Crystal & Space group & Method & Result \\
\hline
Li$_{2}$PbGeS$_{4}$ & I$\bar{4}$2m & B3LYP & unit cell volume 353.3 Å³; number of atoms in the cell 16 \\
Pb$_{3}$ZrO$_{5}$ & Pmma & r2SCAN+rVV10 & unit cell volume (Z = 2) 308.5 Å³; volume per atom 17.14 Å³ \\
PtSn$_{4}$ & Ccce & PBEsol & unit cell volume (Z = 4) 468.8 Å³ \\
AlTi$_{4}$S$_{8}$ & F$\bar{4}$3m & r2SCAN & unit cell volume 998.9 Å³; number of formula units Z 4; volume per atom 19.21 Å³ \\
Sn$_{5}$Ge$_{4}$Si & Imm2 & PET-MAD-S 1.6 (machine-learned potential) & unit cell volume 570.8 Å³; number of formula units Z 2 \\
Ga2TeS & R3m & PET-MAD-S 1.6+D3(BJ) (machine-learned potential) & unit cell volume (hexagonal axes) 307.8 Å³; number of formula units Z 3 \\
Pd$_{6}$AuPt & P4/mmm & HSE06 & unit cell volume (8 atoms) 122.0 Å³ \\
ScRh$_{2}$B$_{2}$ & Fddd & r2SCAN & unit cell volume 539.2 Å³; number of formula units Z 8 \\